Formula, Space group, Theory, Remark, Result
BaMn4FeGe2Sb, P4mm, r2SCAN, -, volume of the unit cell 179.1 Å³; number of formula units Z 1; volume per atom 19.90 Å³
ZnHgSSe, Pmm2, PBEsol, -, volume of the unit cell 95.14 Å³; number of formula units Z 1; volume per atom 23.78 Å³
InC3O6H3, R3m, vdW-DF-cx, -, "volume of the unit cell (hexagonal axes, 39 atoms) 351.1 Å³"
CaB6, Pm-3m, LAK, -, volume of the unit cell 71.33 Å³; number of atoms in the cell 7
Rb2Hg2Cd4Te7, P42nm, HSE06, -, volume of the unit cell 1119 Å³; number of formula units Z 2
thallium(I) hexafluoroarsenate, R-3, HSE06, -, volume of the unit cell (hexagonal axes) 405.9 Å³; number of atoms in the cell 24
SrCaAgIO6, P21, HSE06, -, volume of the unit cell (Z = 2) 279.2 Å³
ZrAuSb, Pnma, HSE06, -, volume of the unit cell 254.8 Å³; number of atoms in the cell 12
Ca8Pd3Au3Zn2, Fmm2, MACE-MPA-0 (machine-learned potential), -, volume of the unit cell (Z = 4) 1619 Å³
Ba3GeS4, P4/mmm, r2SCAN, -, volume of the unit cell 243.1 Å³; number of formula units Z 1
indium(II) telluride, Fm-3m, PBE+D3(BJ), -, volume of the unit cell (8 atoms) 236.4 Å³; volume per atom 29.55 Å³
Ti3Ir2NiZn3, P-62m, optPBE-vdW, -, volume of the unit cell (Z = 1) 133.7 Å³
nickel(IV) oxide, Fd-3m, LDA+U, -, volume of the unit cell 438.8 Å³; number of formula units Z 16
AlMo7, P4/mmm, EAM (force field), -, volume of the unit cell 126.8 Å³; number of formula units Z 1; volume per atom 15.85 Å³
TlGa2P3, I-4m2, PBE, -, volume of the unit cell 277.8 Å³; number of formula units Z 2
SrIn12O19, P63/mmc, r2SCAN, -, volume of the unit cell 873.0 Å³; number of formula units Z 2
KBOC, R3m, r2SCAN, -, "volume of the unit cell (hexagonal axes, Z = 3) 781.8 Å³"
TaTiC, Pmmn, PET-MAD-S 1.6 (machine-learned potential), -, volume of the unit cell 80.18 Å³; number of formula units Z 2
Pd5PbAs, P4/mmm, LDA, -, volume of the unit cell (Z = 1) 111.7 Å³
Cd2Br3Cl3, C2, PBEsol, -, volume of the unit cell 565.3 Å³; number of atoms in the cell 16; volume per atom 35.33 Å³
HfTiAu2, P4mm, r2SCAN, -, volume of the unit cell 72.27 Å³; number of formula units Z 1
ZnBe15Se16, C2/m, r2SCAN, -, volume of the unit cell (Z = 2) 1038 Å³
ilmenite nickel titanium trioxide, R-3, PET-OMat-S (machine-learned potential), not the ground state, "volume of the unit cell (hexagonal axes, 30 atoms) 311.2 Å³"
ZrSnF6, P2/c, r2SCAN+rVV10, -, volume of the unit cell 214.9 Å³; number of atoms in the cell 16
Nb6AlSn, Pm-3, PBEsol, -, volume of the unit cell (8 atoms) 140.9 Å³
alpha-BaZn2As2, Pnma, PBE, -, volume of the unit cell 474.8 Å³; number of formula units Z 4
alpha-cristobalite-like CO2, P41212, PBEsol, -, volume of the unit cell 90.82 Å³; number of formula units Z 4
CSi3, P3m1, MACE-MPA-0 (machine-learned potential), -, volume of the unit cell (4 atoms) 58.31 Å³
Li15Al2Si3, R3m, PBE, -, volume of the unit cell (hexagonal axes) 918.6 Å³; number of formula units Z 3; volume per atom 15.31 Å³
PdMoSe4, P2/m, r2SCAN+rVV10, -, volume of the unit cell (Z = 1) 126.9 Å³; volume per atom 21.15 Å³
Rb2Sn2O3, R-3m, LDA, -, volume of the unit cell (hexagonal axes) 454.2 Å³; number of formula units Z 3
Mg4TeSe2S, P-4m2, r2SCANh, -, volume of the unit cell 215.4 Å³; number of formula units Z 1